First-principles data

| formula | symmetry | case | theory | result |
|---|---|---|---|---|
| BaMg₂As₂O₈ | R3̄ | temperature: 300 | Boltzmann equation in the hybrid HSE06 | mean lattice thermal conductivity at 300 K by the Boltzmann equation in HSE06 2.07 W/(m K); lattice thermal conductivity in its worst direction at 300 K by the Boltzmann equation in HSE06 1.15 W/(m K); ratio of the best direction's lattice thermal conductivity to the worst's at 300 K by the Boltzmann equation in HSE06 2.20; mean width of the phonons, as a share of their frequency, at 300 K by the Boltzmann equation in HSE06 3.20 %; share of the lattice thermal conductivity that is tunnelling between modes at 300 K by the Boltzmann equation in HSE06 17.66 % |
| Co₅Ti₄Sc | P4/mmm | - | r2SCAN | colour CIELAB (L*) 76; colour CIELAB (a*) 1; colour CIELAB (b*) -4; colour CIELAB (C*) 4 |